DFT results

1. CaLaCu [Cmcm, No. 63]: HSE12 unit cell volume 380.3 Å³, number of formula units Z 4
2. ordered In₀.₈Al₀.₂P₀.₆As₀.₄ [R3m, No. 160]: GGA-PBE unit cell volume (hexagonal axes, 30 atoms) 792.1 Å³
3. YScAg₂Ge₂ [P3m1, No. 156]: LDA unit cell volume 111.8 Å³, number of formula units Z 1
4. NbRu₂Fe [P4/mmm, No. 123]: SevenNet-0 (machine-learned potential) unit cell volume 57.98 Å³, number of atoms in the cell 4
5. KSr2AsI2 [P-6m2]: GGA-PBEsol unit cell volume (6 atoms) 222.1 Å³
6. Mg₂SnTe₄ [I4̄2m, No. 121]: r²SCAN unit cell volume 512.0 Å³, number of formula units Z 2, volume per atom 36.57 Å³
7. CuC₄N₃ [Cc, No. 9]: r²SCAN unit cell volume 662.7 Å³, number of formula units Z 4, volume per atom 20.71 Å³
8. Ge2BiGaTe5 [P3m1]: rev-vdW-DF2 unit cell volume (Z = 1) 261.9 Å³
9. ordered In₀.₂₅Ga₀.₇₅As₀.₅Sb₀.₅ [Pmm2, No. 25]: r²SCAN unit cell volume (8 atoms) 217.6 Å³, volume per atom 27.20 Å³
10. Li2WO2(OH)4 [C2/m]: r2SCAN+D4 unit cell volume (26 atoms) 217.1 Å³, volume per atom 8.350 Å³
11. PdNiGeSi [Pmn2₁, No. 31]: PET-OMat-S (machine-learned potential) unit cell volume 115.3 Å³, number of atoms in the cell 8
12. NiNbO₄ [C2/m, No. 12]: r²SCAN unit cell volume 288.7 Å³, number of atoms in the cell 24
13. KNaSb₂Se₄ [P1̄, No. 2]: r2SCAN+rVV10 unit cell volume 458.1 Å³, number of formula units Z 2
14. Ca₉Pd [P3̄m1, No. 164]: r²SCAN unit cell volume (Z = 1) 401.2 Å³
15. SrPbTeO₆ [P3̄1c, No. 163]: r²SCAN unit cell volume 274.1 Å³, number of atoms in the cell 18
16. Zr13Nb3N16 [Pm-3m]: r²SCAN unit cell volume (64 atoms) 755.8 Å³